Calculated properties

Crystal & Space group & Method & Remark & Result \\
\hline
vanadium copper antimonide VCuSb & P4/nmm, No. 129 & DFT-r2SCAN & The state that began with all its spins parallel has lost its moments, and lies 77 meV per spin above this order in r2SCAN, which is far less than parallel spins do in the model. So its spins don't follow the model, and none of these values can be relied on & average vanadium spin moment with its induced spin polarisation included 1.39 μB \\
Tl2AgCrBr6 & P21/c & r²SCAN+U+rVV10 & - & 6s-projected electron count per Tl site in the occupied bands 2.0; Tl 6s-band center vs. VBM (occupied states) -3.40 eV; 6p-projected electron count per Tl site in the occupied bands 0.8; 4d-projected electron count per Ag site in the occupied bands 9.9; Ag 4d-band center vs. VBM (occupied states) -2.41 eV; 3d-projected electron count per Cr site in the occupied bands 4.5 \\